r2SCAN predicts that Mg₂Pd₄GaSn [R3̄m, rhombohedral] has a shear modulus of 46.0 GPa, a Young's modulus of 123 GPa, a Poisson ratio of 0.34, a density of 8.70 g/cm³, a hydrostatic bulk modulus of 129 GPa and a universal anisotropy index of 1.1.
r2SCAN gives Y3Au4Al7 [Immm] a shear modulus of 53 GPa and a Young's modulus of 136 GPa.
r2SCAN gives Mg₂NbN₃ [C2/c, monoclinic] a shear modulus of 76.2 GPa, a Young's modulus of 197 GPa, a Poisson ratio of 0.29, a density of 4.14 g/cm³, a hydrostatic bulk modulus of 155 GPa and a universal anisotropy index of 1.6.
r2SCAN predicts that FeNi₅Ge₂ [I4₁/amd, tetragonal] has a shear modulus of 58 GPa and a Young's modulus of 159 GPa.
r2SCAN predicts that La₃Mg₂In [P4/mmm, tetragonal] has a shear modulus of 18.3 GPa, a Young's modulus of 46.9 GPa, a Poisson ratio of 0.28, a density of 5.11 g/cm³, a hydrostatic bulk modulus of 35.0 GPa and a universal anisotropy index of 3.8.
r2SCAN predicts that MnFeB2 [Pmn21] has a shear modulus of 180 GPa, a Young's modulus of 427 GPa, a Poisson ratio of 0.19, a density of 6.67 g/cm³, a hydrostatic bulk modulus of 224 GPa and a universal anisotropy index of 0.13.
r2SCAN predicts that HoRhIn [P6̄2m, hexagonal] has a shear modulus of 31.2 GPa, a Young's modulus of 85.6 GPa, a Poisson ratio of 0.37, a density of 10.2 g/cm³, a hydrostatic bulk modulus of 109 GPa and a universal anisotropy index of 0.59.
r2SCAN+rVV10 predicts that K₃OI [Pm3̄m, cubic] has a shear modulus of 15.9 GPa, a Young's modulus of 38.9 GPa, a Poisson ratio of 0.23, a density of 2.99 g/cm³, a hydrostatic bulk modulus of 23.6 GPa and a universal anisotropy index of 0.17.
r2SCAN+U predicts that Ba5Mn3O12Cl [P63/m] has a shear modulus of 28.6 GPa, a Young's modulus of 74.4 GPa, a Poisson ratio of 0.30, a density of 4.84 g/cm³, a hydrostatic bulk modulus of 61.4 GPa and a universal anisotropy index of 0.05.
r2SCAN+U gives Mn₂Ge₃O₈ [C2/m, monoclinic] a shear modulus of 57 GPa and a Young's modulus of 153 GPa.
r2SCAN gives BaZrWO6 [P-31c] a shear modulus of 36.2 GPa, a Young's modulus of 96.0 GPa, a Poisson ratio of 0.33, a density of 5.90 g/cm³, a hydrostatic bulk modulus of 79.0 GPa and a universal anisotropy index of 1.8.
r2SCAN predicts that LiTi₆N₇ [R3̄, rhombohedral] has a shear modulus of 200 GPa and a Young's modulus of 480 GPa.
r2SCAN+U predicts that Fe₂B₂O₅ [P1̄, triclinic] has a shear modulus of 42 GPa and a Young's modulus of 115 GPa.
r2SCAN gives BaZnGa6 [P4/mmm] a shear modulus of 33.0 GPa, a Young's modulus of 83.2 GPa, a Poisson ratio of 0.26, a density of 6.26 g/cm³, a hydrostatic bulk modulus of 57.7 GPa and a universal anisotropy index of 0.33.
r2SCAN gives CaPtZn2Si [Imm2] a shear modulus of 31.9 GPa, a Young's modulus of 86.0 GPa, a Poisson ratio of 0.35, a density of 7.35 g/cm³, a hydrostatic bulk modulus of 91.9 GPa and a universal anisotropy index of 0.43.
r2SCAN gives La2MgSnO6 [P21/c] a shear modulus of 77.7 GPa, a Young's modulus of 198 GPa, a Poisson ratio of 0.28, a density of 6.61 g/cm³, a hydrostatic bulk modulus of 147 GPa and a universal anisotropy index of 0.11.